Calculated properties

## Nb₄AlC₂ (R3̄m)
hybrid DFT (HSE06) results
E_f: -0.61 eV per atom

## FeNbMo2Se8 (Pmm2)
r2SCAN+rVV10 results
product of resistivity and electron mean free path along the least favourable axis: 290 ×10⁻¹⁶ Ω m²
transport spin polarization: 98 %

## Pd5Si (Cm)
DFT (r2SCAN) results
elastic tensor component C44: 66.9 GPa
elastic tensor component C55: 34.1 GPa
elastic tensor component C66: 30.0 GPa
elastic tensor component C15: 33.5 GPa
elastic tensor component C25: 14.0 GPa
elastic tensor component C35: -12.5 GPa

## LaIrSiN (P4/nmm)
DFT (r2SCAN) results
E_f: -1.41 eV per atom

## Ti4VTe8 (R-3m)
r2SCAN + spin-orbit coupling results
magnetic anisotropy constant K: -0.84 MJ/m³
E_MCA: -0.90 meV per magnetic atom

## Ca3PdZn (P21/m)
DFT (r2SCAN) results
palladium electric field gradient (V_zz): 2.75 ×10²¹ V/m²
Pd quadrupolar asymmetry parameter η_Q: 0.98
absolute value of eQV_zz/h at the palladium nucleus: 43.9 MHz
highest Pd NQR frequency: 11.7 MHz
zinc electric field gradient (V_zz): -2.46 ×10²¹ V/m²
Zn quadrupolar asymmetry parameter η_Q: 0.37

## Ta2SnS4Se2 (P3m1)
r2SCAN+rVV10 results
near-Fermi-level density of states (DOS, window half-width ≈ 0.2 eV): 0.647 states/eV per atom

## Ruddlesden-Popper SrLa₂Al₂O₇, N at the O position, site 4e at 0 0 0.3
r2SCAN with HSE06 band edges results
remark: further charges may be stable
number of unpaired electrons in the +3 charge state: 2
number of unpaired electrons in the 0 charge state: 1
number of unpaired electrons in the -1 charge state: 0.00